DFT results

r2SCAN+rVV10 run on C₁₆H₁₉OP in Pc, no. 7 finished: energy above hull (E_hull) = 111 meV atom⁻¹, atomization energy per atom = 4.85 eV atom⁻¹, density ρ = 1.28 g/cm^3
LDA run on Fe9Co2Ni in P4/mmm finished: ΔH_f = 0.04 eV atom⁻¹
r2SCAN run on Cu₂HgSnSe₂S₂ in C2, no. 5 finished: K/G = 2.83, speed of sound (longitudinal) = 3.98 km s⁻¹, shear-wave speed c_s = 1.95 km s⁻¹, average speed of sound = 2.19 km s⁻¹, Debye temperature T_D = 229 K, glass limit of κ_lat = 0.54 W/m·K
r2SCAN+rVV10 run on cubic SiGe(110)/tetragonal CuAlS₂(101) stack finished: work of separation = 1.27 J/m², shortest interatomic distance across the interface = 2.23 Å, interface dipole = 0.103 eV
r2SCAN run on LaCuAuIn in F-43m, no. 216 finished: N_5d(E_F) of La in states/(eV·La atom) = 0.60, N_4f(E_F) of La in states/(eV·La atom) = 0.054, N_3d(E_F) of Cu in states/(eV·Cu atom) = 0.099, N_5d(E_F) of Au in states/(eV·Au atom) = 0.067, N_5s(E_F) of In in states/(eV·In atom) = 0.016, N_5p(E_F) of In in states/(eV·In atom) = 0.50
r2SCAN+rVV10 run on monoclinic ScNbO₄(110)/tetragonal CuGaS₂(110) stack finished: work of separation = 0.975 J/m², shortest interatomic distance across the interface = 1.91 Å, interface dipole = -0.900 eV
r2SCAN+rVV10 run on K4ThPu3S8 in R-3m finished: Fermi-level density of states = 0.58 per eV per atom
r2SCAN+rVV10 run on KCeSiS4 in P21 finished: local magnetic moment on Ce = 0.99 Bohr magnetons
r2SCAN+rVV10 run on Zn(0001) on ZrO2(100) (polar orthorhombic hafnia structure) (remark: this method failed a lab check: a work of adhesion's change between two substrates) finished: work of separation = 0.51 J/m², adhesion energy W_ad (capped at twice the metal's surface energy) = 0.51 J/m², wetting angle = 96 °
r2SCAN+rVV10 run on rhombohedral AlF₃(01-12)/rhombohedral Ga₂O₃(10-11) stack, coincidence cell 2 finished: work of separation = 1.46 J/m², shortest interatomic distance across the interface = 1.87 Å, interface dipole = 2.18 eV
HSE06 run on CuBiZrS₄ in Imma, no. 74 finished: average volume per atom = 22.6 Å^3/atom
r2SCAN+rVV10 run on AgAlGe₂Se₄ in P2₁/c, no. 14 finished: average volume per atom = 24.3 Å^3/atom
PBEsol run on CsHgAlP₂ in C2/m, no. 12 finished: direction-averaged hole mass m_h (harmonic mean) = 0.530 m_0
r2SCAN run on Ta₂Ni₂Rh in P4/mbm, no. 127 finished: average volume per atom = 14.0 Å^3/atom
r2SCAN+U run on Y2MnO4(AsO4) in I-4m2, at 300 K finished: third-order anharmonic force in classically sampled thermal configurations as a percent of the harmonic force = 16, percentage of the inverse lifetime of heat-carrying phonons due to four-phonon collisions = 6, coherences' conductivity κ_C as a percentage of total lattice thermal conductivity = 4
HSE06 with r2SCAN's spin-orbit shift run on 2D heterostructure PtTe₂/WTeS finished: calculated bandgap of the bottom layer = 1.649 eV, calculated bandgap of the top layer = 0.646 eV
HSE06 run on ScIn(BO₃)₂ in R-3, no. 148, (01-12) slab, outermost layer a half layer of O, subsurface a half layer of B₂O₂, a half layer of O and ScIn, from the bulk band edges finished: surface ionisation energy = 9.06 eV
r2SCAN+rVV10 run on C₂₈H₁₂F₄N₄O₂S₂ in P-1, no. 2 finished: energy above hull (E_hull) = 408 meV atom⁻¹, atomization energy per atom = 5.42 eV atom⁻¹, density ρ = 1.71 g/cm^3
PET-OMAD-S (machine-learned potential) run on Mg2SiGeAs4 in I-4 finished: incompressibility = 57 GPa
r2SCAN+rVV10 run on Fr₄Pb₃Cl₁₀ in I4/mmm, no. 139 finished: ΔH_f = -1.85 eV atom⁻¹
PET-MAD-S 1.6 (machine-learned potential) run on GeSe2 in I-42d, at 2 GPa finished: average volume per atom = 25.5 Å^3/atom
r2SCAN run on AgSn(SO₄)₂ in R-3, no. 148 finished: number of electrons in occupied 3p states per S atom = 1.2, occupied S 3p band center relative to the valence band maximum = -8.32 eV, number of electrons in occupied 2p states per O atom = 4.8, occupied O 2p band center relative to the valence band maximum = -5.16 eV
r2SCAN+rVV10 with independent particles and HSE06's gap, at long wavelengths run on CaFe₄(AsO₄)₂(SO₄)₄ in P-1, no. 2, gap: HSE06, wavelength: 589, thickness: 500 finished: static refractive index in the independent-particle approximation = 1.79, independent-particle birefringence Δn in the long-wavelength limit = 0.052
LDA run on GaAl₂As₃ in P6₃mc, no. 186, (10-10) slab, 3.5 Å thick film finished: surface ionisation energy = 5.73 eV
HSE06 run on Ac₂Mo₃S₁₂ in C2/c, no. 15 finished: calculated band-gap energy = 1.53 eV
r2SCAN+U+rVV10 run on VSiF8 in Pmna finished: ΔH_f = -3.09 eV atom⁻¹
r2SCAN run on NiAl₅ in I4/mcm, no. 140 finished: N_3d(E_F) of Ni in states/(eV·Ni atom) = 0.19, N_3p(E_F) of Al in states/(eV·Al atom) = 0.14
r2SCAN+rVV10 run on Mg2GeSe4 in I-42m, at 600 K finished: phonon frequency below which 50% of the heat is carried for a grain size of 100 nm = 43 cm-1, phonon frequency below which 90% of the heat is carried for a grain size of 100 nm = 130 cm-1
r2SCAN run on Tl₂AcPu₃O₁₂ in R-3m, no. 166 finished: vibrational Helmholtz energy A_vib at 50 K = 50 meV atom⁻¹, vibrational Helmholtz energy A_vib at 100 K = 46 meV atom⁻¹, vibrational Helmholtz energy A_vib at 200 K = 28 meV atom⁻¹, vibrational Helmholtz energy A_vib at 298 K = 2 meV atom⁻¹, vibrational Helmholtz energy A_vib at 600 K = -117 meV atom⁻¹, vibrational Helmholtz energy A_vib at 1000 K = -332 meV atom⁻¹
HSE06 with spin–orbit coupling run on ThTa2O7 in C2/m, holes finished: peak relaxation-time-normalized power factor at 300 K = 11 ×10¹⁰ W/(m K² s), peak relaxation-time-normalized power factor at 600 K = 16 ×10¹⁰ W/(m K² s), peak relaxation-time-normalized power factor at 900 K = 18 ×10¹⁰ W/(m K² s)
PET-OMAD-S (machine-learned potential) run on CdHg2S2Se in R3m finished: wavenumber of the lowest-lying optical phonon at the Brillouin zone centre (negative if imaginary) = 19.21 cm-1
r2SCAN+rVV10 run on Mg₅InBi₄ in C2/m, no. 12 finished: unscreened Drude ħω_p = 2.59 eV, minimum unscreened ħω_p over polarizations = 1.00 eV, first (lowest) plasmon energy = 12.47 eV, absorptance averaged over the solar spectrum in the opaque limit = 52 %, visible transmittance T_vis at a film thickness of 10 nm = 17 %, width of the hyperbolic region = 0.41 eV